{"compound": "amorphous germanium-arsenic-tellurium (41 at.% Ge, 28 at.% As and 31 at.% Te)", "method": "r²SCAN+rVV10", "remark": "a learned potential made the glass", "harmonic vibrational heat capacity per unit mass at 100 K [J/(g K)]": 0.200, "harmonic vibrational heat capacity per unit mass at 150 K [J/(g K)]": 0.235, "harmonic vibrational heat capacity per unit mass at 200 K [J/(g K)]": 0.251, "harmonic vibrational heat capacity per unit mass at 250 K [J/(g K)]": 0.260, "harmonic vibrational heat capacity per unit mass at 300 K [J/(g K)]": 0.264, "harmonic vibrational heat capacity per unit mass at 400 K [J/(g K)]": 0.269}
{"compound": "orthorhombic La2Ir2Ni", "space_group": "Immm, no. 71", "method": "PET-OMat-S (machine-learned potential)", "bulk elastic modulus [GPa]": 108}